First-principles data

Compound	Theory	Remark	κ_min (Cahill-Pohl, 300 K) [W/(m K)]	κ_min (Cahill-Pohl, high-T limit) [W/(m K)]	Compressional wave velocity [km s⁻¹]	Shear wave velocity [km s⁻¹]
amorphous (SiO2)0.823(MgO)0.135(Al2O3)0.042	r2SCAN+rVV10	a learned potential made the glass	1.1	1.3	6.05	3.69
amorphous (ZnO)0.623(Al2O3)0.15(GeO2)0.18(In2O3)0.048	r2SCAN+rVV10	a learned potential made the glass	1.0	1.1	5.40	2.75
amorphous (SnO2)0.684(In2O3)0.171(Ga2O3)0.145	r2SCAN+rVV10	a learned potential made the glass	0.96	1.1	5.24	2.70
amorphous Si0.73Al0.27O0.369N0.997	r2SCAN+rVV10	a learned potential made the glass	1.5	2.2	9.24	5.33
amorphous (SnO2)0.578(In2O3)0.111(WO3)0.2(ZnO)0.111	r2SCAN+rVV10	a learned potential made the glass	0.82	0.89	4.36	2.31
amorphous Ge19Te81	r2SCAN+rVV10	a learned potential made the glass; its conductivities tend to be high	0.23	0.23	2.16	1.13
amorphous Sn12Ge29Si9Te50	r2SCAN+rVV10	a learned potential made the glass; its conductivities tend to be high	0.30	0.30	2.59	1.40
amorphous (HfO2)0.743(Nb2O5)0.138(Sc2O3)0.06(ZrO2)0.06	r2SCAN+rVV10	a learned potential made the glass	0.93	1.0	4.89	2.58
amorphous (Ta2O5)0.602(Al2O3)0.25(HfO2)0.148	r2SCAN+rVV10	a learned potential made the glass	0.83	0.91	4.38	2.41
amorphous Hf70La30 oxynitride with 50% N	r2SCAN+rVV10	a learned potential made the glass	0.79	0.86	4.55	2.35
amorphous (Al2O3)0.37(SiO2)0.63	r2SCAN+rVV10	a learned potential made the glass	1.2	1.5	6.50	3.77
amorphous Hf67Si14Ba13Al6 oxide	r2SCAN+rVV10	a learned potential made the glass	0.83	0.90	4.53	2.37